First-principles data

We ran r²SCAN + SOC on p-type conduction in diopside (calcium magnesium metasilicate) (C2/c, monoclinic) and found that its peak thermoelectric power factor per relaxation time at 300 K is 12 ×10¹⁰ W/(m K² s), its peak thermoelectric power factor per relaxation time at 600 K is 19 ×10¹⁰ W/(m K² s) and its peak thermoelectric power factor per relaxation time at 900 K is 20 ×10¹⁰ W/(m K² s).
When electrons as charge carriers in cesium pertechnetate (CsTcO4) (Pnma, orthorhombic) is calculated with r²SCAN + SOC (remark: The electrons are so heavy that they may hop rather than move in bands, which the calculation assumes), the peak thermoelectric power factor per relaxation time at 300 K is 6.9 ×10¹⁰ W/(m K² s), the peak thermoelectric power factor per relaxation time at 600 K is 8.7 ×10¹⁰ W/(m K² s) and the peak thermoelectric power factor per relaxation time at 900 K is 7.5 ×10¹⁰ W/(m K² s).
When electrons as charge carriers in Ag3SeO4F (P-43m, cubic) is calculated with r²SCAN + SOC (remark: The undoped crystal's own electrons and holes change the coefficient by 10 μV/K or more up to 10¹⁸ per cm³ at 600 K and up to 10¹⁹ at 900 K, and the second set's often at heavier doping and lower temperature too. Those values hang on the gap, and on giving electrons and holes the same relaxation time. r2SCAN usually makes a gap too narrow. HSE06 gives these bands a gap of 1.97 eV), the peak thermoelectric power factor per relaxation time at 300 K is 2.4 ×10¹⁰ W/(m K² s), the peak thermoelectric power factor per relaxation time at 600 K is 6.7 ×10¹⁰ W/(m K² s) and the peak thermoelectric power factor per relaxation time at 900 K is 12 ×10¹⁰ W/(m K² s).
When electrons as charge carriers in ordered HgGeAs0.5P1.5 (C2, monoclinic) is calculated with r²SCAN + SOC (remark: The undoped crystal's own electrons and holes change the coefficient by 10 μV/K or more up to 10¹⁸ per cm³ at 600 K and up to 10¹⁸ at 900 K, and the second set's often at heavier doping and lower temperature too. Those values hang on the gap, and on giving electrons and holes the same relaxation time. r2SCAN usually makes a gap too narrow. HSE06 gives these bands a gap of 0.49 eV), the peak thermoelectric power factor per relaxation time at 300 K is 0.51 ×10¹⁰ W/(m K² s), the peak thermoelectric power factor per relaxation time at 600 K is 1.7 ×10¹⁰ W/(m K² s) and the peak thermoelectric power factor per relaxation time at 900 K is 5.7 ×10¹⁰ W/(m K² s).
When p-type conduction in HoRbS2 (R-3m, rhombohedral) is calculated with HSE06, the peak thermoelectric power factor per relaxation time at 300 K is 12 ×10¹⁰ W/(m K² s), the peak thermoelectric power factor per relaxation time at 600 K is 25 ×10¹⁰ W/(m K² s) and the peak thermoelectric power factor per relaxation time at 900 K is 44 ×10¹⁰ W/(m K² s).
When electrons as charge carriers in ScBiTe3 (R3m, rhombohedral) is calculated with r²SCAN + SOC (remark: The undoped crystal's own electrons and holes change the coefficient by 10 μV/K or more up to 10¹⁹ per cm³ at 300 K, up to 10¹⁹ at 600 K and up to 10²⁰ at 900 K, and the second set's often at heavier doping and lower temperature too. Those values, of which some even have their sign reversed, hang on the gap, and on giving electrons and holes the same relaxation time. r2SCAN usually makes a gap too narrow. HSE06 gives these bands a gap of 0.02 eV), the peak thermoelectric power factor per relaxation time at 300 K is 2.6 ×10¹⁰ W/(m K² s), the peak thermoelectric power factor per relaxation time at 600 K is 6.9 ×10¹⁰ W/(m K² s) and the peak thermoelectric power factor per relaxation time at 900 K is 11 ×10¹⁰ W/(m K² s).
When p-type conduction in Pb3Li8 (R-3m, rhombohedral) is calculated with r²SCAN + SOC (remark: The undoped crystal's own electrons and holes change the coefficient by 10 μV/K or more up to 10²⁰ per cm³ at 300 K, up to 10²¹ at 600 K and up to 10²¹ at 900 K, and the second set's often at heavier doping and lower temperature too. Those values hang on the overlap, and on giving electrons and holes the same relaxation time. r2SCAN can close a real gap. HSE06 gives these bands no gap), the peak thermoelectric power factor per relaxation time at 300 K is 0.088 ×10¹⁰ W/(m K² s), the peak thermoelectric power factor per relaxation time at 600 K is 0.42 ×10¹⁰ W/(m K² s) and the peak thermoelectric power factor per relaxation time at 900 K is 1.0 ×10¹⁰ W/(m K² s).
We ran r²SCAN + SOC on electrons as charge carriers in lead selenide (PbSe) (P63mc, hexagonal) (remark: The undoped crystal's own electrons and holes change the coefficient by 10 μV/K or more up to 10¹⁹ per cm³ at 300 K, up to 10¹⁹ at 600 K and up to 10²⁰ at 900 K, and the second set's often at heavier doping and lower temperature too. Those values hang on the gap, and on giving electrons and holes the same relaxation time. r2SCAN usually makes a gap too narrow. HSE06 gives these bands a gap of 0.11 eV) and found that its peak thermoelectric power factor per relaxation time at 300 K is 13 ×10¹⁰ W/(m K² s), its peak thermoelectric power factor per relaxation time at 600 K is 35 ×10¹⁰ W/(m K² s) and its peak thermoelectric power factor per relaxation time at 900 K is 61 ×10¹⁰ W/(m K² s).
We ran HSE06 + SOC on p-type conduction in AlInZnTeSe3 (P1, triclinic) and found that its largest ratio of power factor to scattering time at 300 K with a thermopower of at least 100 μV/K in magnitude is 6.8 ×10¹⁰ W/(m K² s).
We ran r²SCAN + SOC on p-type conduction in CuGeSiP3 (Cm, monoclinic) (remark: The undoped crystal's own electrons and holes change the coefficient by 10 μV/K or more up to 10²⁰ per cm³ at 300 K, up to 10²⁰ at 600 K and up to 10²⁰ at 900 K, and the second set's often at heavier doping and lower temperature too. Those values, of which some even have their sign reversed, hang on the overlap, and on giving electrons and holes the same relaxation time. r2SCAN can close a real gap. HSE06 gives these bands a gap of 0.37 eV) and found that its peak thermoelectric power factor per relaxation time at 300 K is 6.9 ×10¹⁰ W/(m K² s), its peak thermoelectric power factor per relaxation time at 600 K is 13 ×10¹⁰ W/(m K² s) and its peak thermoelectric power factor per relaxation time at 900 K is 17 ×10¹⁰ W/(m K² s).
When electrons as charge carriers in Nb4Sr5O15 (P-3m1, trigonal) is calculated with HSE06 + SOC, the peak thermoelectric power factor per relaxation time at 300 K is 18 ×10¹⁰ W/(m K² s), the peak thermoelectric power factor per relaxation time at 600 K is 39 ×10¹⁰ W/(m K² s) and the peak thermoelectric power factor per relaxation time at 900 K is 54 ×10¹⁰ W/(m K² s).
We ran HSE06 + SOC on electrons in Na2CN2 (C2/m) and found that its peak thermoelectric power factor per relaxation time at 300 K is 3.6 ×10¹⁰ W/(m K² s), its peak thermoelectric power factor per relaxation time at 600 K is 10 ×10¹⁰ W/(m K² s) and its peak thermoelectric power factor per relaxation time at 900 K is 18 ×10¹⁰ W/(m K² s).
We ran r²SCAN + SOC on holes in Ba3Sn2O7 (Cmmm) and found that its peak thermoelectric power factor per relaxation time at 300 K is 12 ×10¹⁰ W/(m K² s), its peak thermoelectric power factor per relaxation time at 600 K is 26 ×10¹⁰ W/(m K² s) and its peak thermoelectric power factor per relaxation time at 900 K is 31 ×10¹⁰ W/(m K² s).
When p-type conduction in TaMg2N3 (C2/c, monoclinic) is calculated with r²SCAN + SOC, the peak thermoelectric power factor per relaxation time at 300 K is 3.7 ×10¹⁰ W/(m K² s), the peak thermoelectric power factor per relaxation time at 600 K is 12 ×10¹⁰ W/(m K² s) and the peak thermoelectric power factor per relaxation time at 900 K is 26 ×10¹⁰ W/(m K² s).
We ran HSE06 + SOC on p-type conduction in ScYN2 (P4/mmm, tetragonal) and found that its peak thermoelectric power factor per relaxation time at 300 K is 9.9 ×10¹⁰ W/(m K² s), its peak thermoelectric power factor per relaxation time at 600 K is 32 ×10¹⁰ W/(m K² s) and its peak thermoelectric power factor per relaxation time at 900 K is 70 ×10¹⁰ W/(m K² s).
We ran HSE06 + SOC on electrons in LiBaAs (P-6m2) and found that its peak thermoelectric power factor per relaxation time at 300 K is 25 ×10¹⁰ W/(m K² s), its peak thermoelectric power factor per relaxation time at 600 K is 55 ×10¹⁰ W/(m K² s) and its peak thermoelectric power factor per relaxation time at 900 K is 81 ×10¹⁰ W/(m K² s).
When electrons in Cs2NaErCl6 (Fm-3m) is calculated with HSE06, the peak thermoelectric power factor per relaxation time at 300 K is 16 ×10¹⁰ W/(m K² s), the peak thermoelectric power factor per relaxation time at 600 K is 37 ×10¹⁰ W/(m K² s) and the peak thermoelectric power factor per relaxation time at 900 K is 49 ×10¹⁰ W/(m K² s).
We ran HSE06 + SOC on electrons as charge carriers in TaCaBaN3 (Cmcm, orthorhombic) and found that its largest ratio of power factor to scattering time at 600 K with a thermopower of at least 100 μV/K in magnitude is 18 ×10¹⁰ W/(m K² s).
When electrons as charge carriers in InMgDy (P-62m, hexagonal) is calculated with r²SCAN + SOC (remark: The undoped crystal's own electrons and holes change the coefficient by 10 μV/K or more up to 10²¹ per cm³ at 300 K, up to 10²¹ at 600 K and up to 10²¹ at 900 K, and the second set's often at heavier doping and lower temperature too. Those values hang on the overlap, and on giving electrons and holes the same relaxation time. r2SCAN can close a real gap. In the DFT code and without spin-orbit coupling, HSE06 gives these bands no gap), the peak thermoelectric power factor per relaxation time at 300 K is 2.1 ×10¹⁰ W/(m K² s), the peak thermoelectric power factor per relaxation time at 600 K is 8.2 ×10¹⁰ W/(m K² s) and the peak thermoelectric power factor per relaxation time at 900 K is 14 ×10¹⁰ W/(m K² s).
We ran r²SCAN + SOC on holes in CdZn4O5 (I-4m2) (remark: The undoped crystal's own electrons and holes change the coefficient by 10 μV/K or more up to 10¹⁸ per cm³ at 600 K and up to 10¹⁹ at 900 K, and the second set's often at heavier doping and lower temperature too. Those values, of which some even have their sign reversed, hang on the gap, and on giving electrons and holes the same relaxation time. r2SCAN usually makes a gap too narrow. HSE06 gives these bands a gap of 1.88 eV) and found that its peak thermoelectric power factor per relaxation time at 300 K is 16 ×10¹⁰ W/(m K² s), its peak thermoelectric power factor per relaxation time at 600 K is 35 ×10¹⁰ W/(m K² s) and its peak thermoelectric power factor per relaxation time at 900 K is 55 ×10¹⁰ W/(m K² s).
We ran HSE06 + SOC on p-type conduction in Sc2Ag2Sr3O5S2 (I4/mmm, tetragonal) and found that its peak thermoelectric power factor per relaxation time at 300 K is 11 ×10¹⁰ W/(m K² s), its peak thermoelectric power factor per relaxation time at 600 K is 18 ×10¹⁰ W/(m K² s) and its peak thermoelectric power factor per relaxation time at 900 K is 23 ×10¹⁰ W/(m K² s).
We ran r²SCAN + SOC on electrons in CsSnF3 (Pnma) and found that its peak thermoelectric power factor per relaxation time at 300 K is 11 ×10¹⁰ W/(m K² s), its peak thermoelectric power factor per relaxation time at 600 K is 26 ×10¹⁰ W/(m K² s) and its peak thermoelectric power factor per relaxation time at 900 K is 33 ×10¹⁰ W/(m K² s).
When electrons as charge carriers in ordered Hg0.5Cd0.5Se (Pmn21, orthorhombic) is calculated with HSE06 + SOC, the peak thermoelectric power factor per relaxation time at 300 K is 0.91 ×10¹⁰ W/(m K² s), the peak thermoelectric power factor per relaxation time at 600 K is 2.6 ×10¹⁰ W/(m K² s) and the peak thermoelectric power factor per relaxation time at 900 K is 4.7 ×10¹⁰ W/(m K² s).
We ran r²SCAN + SOC on p-type conduction in Ga5As3S3 (Pmm2, orthorhombic) and found that its peak thermoelectric power factor per relaxation time at 300 K is 6.5 ×10¹⁰ W/(m K² s), its peak thermoelectric power factor per relaxation time at 600 K is 12 ×10¹⁰ W/(m K² s) and its peak thermoelectric power factor per relaxation time at 900 K is 17 ×10¹⁰ W/(m K² s).
When p-type conduction in ordered Ge0.3125Si0.6875 (P1, triclinic) is calculated with HSE06 + SOC, the peak thermoelectric power factor per relaxation time at 300 K is 12 ×10¹⁰ W/(m K² s), the peak thermoelectric power factor per relaxation time at 600 K is 34 ×10¹⁰ W/(m K² s) and the peak thermoelectric power factor per relaxation time at 900 K is 56 ×10¹⁰ W/(m K² s).
We ran HSE06 + SOC on holes in CdZn3Se4 (P-43m) and found that its largest ratio of power factor to scattering time at 600 K with a thermopower of at least 100 μV/K in magnitude is 24 ×10¹⁰ W/(m K² s).
We ran HSE06 + SOC on electrons as charge carriers in potassium tetrachloroaurate (KAuCl4) (P21/c, monoclinic) and found that its peak thermoelectric power factor per relaxation time at 300 K is 8.6 ×10¹⁰ W/(m K² s) and its peak thermoelectric power factor per relaxation time at 600 K is 15 ×10¹⁰ W/(m K² s).
When electrons as charge carriers in W2SnO8 (P2/c, monoclinic) is calculated with HSE06 + SOC, the largest ratio of power factor to scattering time at 300 K with a thermopower of at least 100 μV/K in magnitude is 3.8 ×10¹⁰ W/(m K² s).
We ran HSE06 + SOC on electrons as charge carriers in Na5H7Se4O18 (P-1, triclinic) and found that its peak thermoelectric power factor per relaxation time at 300 K is 3.1 ×10¹⁰ W/(m K² s), its peak thermoelectric power factor per relaxation time at 600 K is 8.4 ×10¹⁰ W/(m K² s) and its peak thermoelectric power factor per relaxation time at 900 K is 14 ×10¹⁰ W/(m K² s).
We ran r²SCAN + SOC on p-type conduction in In3Y2LaTe6 (C2/m, monoclinic) (remark: The undoped crystal's own electrons and holes change the coefficient by 10 μV/K or more up to 10¹⁸ per cm³ at 300 K, up to 10¹⁹ at 600 K and up to 10¹⁹ at 900 K, and the second set's often at heavier doping and lower temperature too. Those values hang on the gap, and on giving electrons and holes the same relaxation time. r2SCAN usually makes a gap too narrow. HSE06 gives these bands a gap of 0.28 eV) and found that its largest ratio of power factor to scattering time at 900 K with a thermopower of at least 100 μV/K in magnitude is 7.5 ×10¹⁰ W/(m K² s).
When electrons as charge carriers in ordered ZnSiSb0.5As1.5 (C2, monoclinic) is calculated with HSE06 + SOC, the peak thermoelectric power factor per relaxation time at 300 K is 13 ×10¹⁰ W/(m K² s), the peak thermoelectric power factor per relaxation time at 600 K is 47 ×10¹⁰ W/(m K² s) and the peak thermoelectric power factor per relaxation time at 900 K is 89 ×10¹⁰ W/(m K² s).
When electrons in Ba2Cu2O3 (C2/m) is calculated with HSE06 + SOC, the peak thermoelectric power factor per relaxation time at 300 K is 23 ×10¹⁰ W/(m K² s), the peak thermoelectric power factor per relaxation time at 600 K is 41 ×10¹⁰ W/(m K² s) and the peak thermoelectric power factor per relaxation time at 900 K is 51 ×10¹⁰ W/(m K² s).